DFT results

At the DFT-r2SCAN level, Pt3Co2La8 (C2/m) shows an energy above the hull (EAH) of 113 meV per atom, an atomization energy per atom of 5.00 eV/atom, a density of states at the Fermi level of 0.78 per eV per atom, a γ_bare of 23.9 mJ/(mol K²), a ρ_calc of 7.43 g cm⁻³ and an E_form (SOC) of -0.527 eV/atom.
According to DFT-r2SCAN, Fe5TaTi6 (Immm) has an energy above the hull (EAH) of 118 meV per atom, an atomization energy per atom of 5.02 eV/atom, a density of states at the Fermi level of 0.80 per eV per atom, a γ_bare of 22.6 mJ/(mol K²), a ρ_calc of 7.28 g cm⁻³ and an E_form (SOC) of -0.075 eV/atom.
At the DFT-r2SCAN level, Ga2Rh4La3 (C2/m) shows an energy above the hull (EAH) of 41 meV per atom, an atomization energy per atom of 5.19 eV/atom, a density of states at the Fermi level of 0.56 per eV per atom, a γ_bare of 11.88 mJ/(mol K²) and a ρ_calc of 8.46 g cm⁻³.
At the DFT-r2SCAN level, Cu2Ba (P6/mmm) shows an energy above the hull (EAH) of 42 meV per atom, an atomization energy per atom of 3.26 eV/atom, a density of states at the Fermi level of 0.44 per eV per atom, a γ_bare of 3.09 mJ/(mol K²) and a ρ_calc of 5.96 g cm⁻³.
At the DFT-r2SCAN level, MoW5 (Cmmm) shows an energy above the hull (EAH) of 2 meV per atom, an atomization energy per atom of 7.58 eV/atom, a density of states at the Fermi level of 0.43 per eV per atom, a γ_bare of 6.06 mJ/(mol K²), a ρ_calc of 17.71 g cm⁻³ and an E_form (SOC) of 0.002 eV/atom.
According to DFT-r2SCAN, In5Rh2Sc4 (P2/m) has an energy above the hull (EAH) of 24 meV per atom, an atomization energy per atom of 4.22 eV/atom, a density of states at the Fermi level of 0.51 per eV per atom, a γ_bare of 13.2 mJ/(mol K²) and a ρ_calc of 6.87 g cm⁻³.
According to DFT-r2SCAN, Zn4Cu7Pd (P-1) has an energy above the hull (EAH) of 51 meV per atom, an atomization energy per atom of 3.22 eV/atom, a density of states at the Fermi level of 0.27 per eV per atom, a γ_bare of 7.8 mJ/(mol K²) and a ρ_calc of 9.03 g cm⁻³.
At the r2SCAN+rVV10 level, Ba4RhI4 (C2/m) shows an energy above the hull (EAH) of 15 meV per atom, an atomization energy per atom of 3.76 eV/atom, a density of states at the Fermi level of 0.32 per eV per atom, a γ_bare of 6.84 mJ/(mol K²), a ρ_calc of 4.89 g cm⁻³ and an E_form (SOC) of -1.466 eV/atom.
According to DFT-r2SCAN, IrRhTi4 (C2/m) has an energy above the hull (EAH) of 0.0 meV per atom, an atomization energy per atom of 5.94 eV/atom, a density of states at the Fermi level of 0.39 per eV per atom, a γ_bare of 5.58 mJ/(mol K²), a ρ_calc of 8.84 g cm⁻³ and an E_form (SOC) of -0.723 eV/atom.
At the DFT-r2SCAN level, Ga4AuCu (P4/mmm) shows an energy above the hull (EAH) of 2 meV per atom, an atomization energy per atom of 3.27 eV/atom, a density of states at the Fermi level of 0.29 per eV per atom, a γ_bare of 4.08 mJ/(mol K²), a ρ_calc of 8.63 g cm⁻³ and an E_form (SOC) of -0.173 eV/atom.
According to DFT-r2SCAN, Ag2Cu4Sr3 (C2/m) has an energy above the hull (EAH) of 58 meV per atom, an atomization energy per atom of 3.07 eV/atom, a density of states at the Fermi level of 0.36 per eV per atom, a γ_bare of 7.56 mJ/(mol K²) and a ρ_calc of 5.72 g cm⁻³.
At the DFT-r2SCAN level, Ir2Ba4O9 (P-3m1) shows an energy above the hull (EAH) of 24 meV per atom, an atomization energy per atom of 5.27 eV/atom, a density of states at the Fermi level of 0.17 per eV per atom, a γ_bare of 6.0 mJ/(mol K²), a ρ_calc of 7.50 g cm⁻³ and an E_form (SOC) of -2.092 eV/atom.
At the DFT-r2SCAN level, Ce3YN4 (Cmmm) shows an energy above the hull (EAH) of 16 meV per atom, an atomization energy per atom of 6.15 eV/atom, a density of states at the Fermi level of 0.86 per eV per atom, a γ_bare of 16.16 mJ/(mol K²) and a ρ_calc of 7.36 g cm⁻³.
At the DFT-r2SCAN level, In4LaCa2Sr (R-3m) shows an energy above the hull (EAH) of 14 meV per atom, an atomization energy per atom of 3.02 eV/atom, a density of states at the Fermi level of 0.57 per eV per atom, a γ_bare of 10.80 mJ/(mol K²) and a ρ_calc of 5.25 g cm⁻³.
At the DFT-r2SCAN level, AlNi4Zr2Sb (P-3m1) shows an energy above the hull (EAH) of 25 meV per atom, an atomization energy per atom of 5.13 eV/atom, a density of states at the Fermi level of 0.55 per eV per atom, a γ_bare of 10.40 mJ/(mol K²), a ρ_calc of 7.74 g cm⁻³ and an E_form (SOC) of -0.616 eV/atom.
According to DFT-r2SCAN, Ba2Au5Ga (I4mm) has an energy above the hull (EAH) of 84 meV per atom, an atomization energy per atom of 3.62 eV/atom, a density of states at the Fermi level of 0.38 per eV per atom, a γ_bare of 7.28 mJ/(mol K²), a ρ_calc of 10.19 g cm⁻³ and an E_form (SOC) of -0.604 eV/atom.
According to DFT-r2SCAN, Au5Ag2Sr4 (P2/m) has an energy above the hull (EAH) of 57 meV per atom, an atomization energy per atom of 3.35 eV/atom, a density of states at the Fermi level of 0.32 per eV per atom, a γ_bare of 8.4 mJ/(mol K²), a ρ_calc of 8.82 g cm⁻³ and an E_form (SOC) of -0.612 eV/atom.
At the DFT-r2SCAN level, Fe2Ti4Si5 (Ibam) shows an energy above the hull (EAH) of 44 meV per atom, an atomization energy per atom of 5.30 eV/atom, a density of states at the Fermi level of 0.46 per eV per atom, a γ_bare of 12.0 mJ/(mol K²) and a ρ_calc of 4.90 g cm⁻³.
At the DFT-r2SCAN level, NbAu4 (I4/mmm) shows an energy above the hull (EAH) of 3 meV per atom, an atomization energy per atom of 4.12 eV/atom, a density of states at the Fermi level of 0.47 per eV per atom, a γ_bare of 5.55 mJ/(mol K²), a ρ_calc of 16.7 g cm⁻³ and an E_form (SOC) of -0.112 eV/atom.
According to DFT-r2SCAN, ZnAuRuSc (Pmmm) has an energy above the hull (EAH) of 39 meV per atom, an atomization energy per atom of 4.31 eV/atom, a density of states at the Fermi level of 0.22 per eV per atom, a γ_bare of 2.04 mJ/(mol K²), a ρ_calc of 10.8 g cm⁻³ and an E_form (SOC) of -0.525 eV/atom.
According to DFT-r2SCAN, HfPt9Sn2 (P4/mmm) has an energy above the hull (EAH) of 0.0 meV per atom, an atomization energy per atom of 5.99 eV/atom, a density of states at the Fermi level of 0.27 per eV per atom, a γ_bare of 7.6 mJ/(mol K²), a ρ_calc of 18.5 g cm⁻³ and an E_form (SOC) of -0.616 eV/atom.
According to DFT-r2SCAN, Fe4MnW (F-43m) has an energy above the hull (EAH) of 81 meV per atom, an atomization energy per atom of 4.90 eV/atom, a density of states at the Fermi level of 0.60 per eV per atom, a γ_bare of 8.52 mJ/(mol K²), a ρ_calc of 10.14 g cm⁻³ and an E_form (SOC) of 0.087 eV/atom.
According to DFT-r2SCAN, Ga3InSr (Cmcm) has an energy above the hull (EAH) of 52 meV per atom, an atomization energy per atom of 2.95 eV/atom, a density of states at the Fermi level of 0.29 per eV per atom, a γ_bare of 3.40 mJ/(mol K²) and a ρ_calc of 5.76 g cm⁻³.
According to DFT-r2SCAN, La2H5 (I41/amd) has an energy above the hull (EAH) of 0.0 meV per atom, an atomization energy per atom of 3.51 eV/atom, a density of states at the Fermi level of 0.17 per eV per atom, a γ_bare of 2.80 mJ/(mol K²) and a ρ_calc of 5.30 g cm⁻³.